Calculated properties

- hexagonal LiBa₂AgP₂ (#187), lattice parameters set to LiBa₂AgAs₂ values: revM06 theoretical smallest valence-to-conduction band gap at the same k-point 2.566 eV
- monoclinic TaPt₆Ni₂ (#12): EAM (force field) volume 14.2 Å3/atom
- Rb2NaNp3O12 (R-3m): r2SCAN shifted to the HSE06 gap theoretical excess of the optical onset over the energy gap 0.30 eV, photon energy at which the direct absorption coefficient reaches 10 μm⁻¹ 3.28 eV, α at 589 nm (direct transitions only) 0.00 per μm, ideal solar conversion efficiency of a 0.5 micron thick PV cell without phonon-assisted absorption 4.9 %
- cubic Sr₃InN (#221): r2SCAN+rVV10 real part of the dielectric constant at a wavelength of 633 nm 3.3, imaginary permittivity ε″ at 633 nm 5.8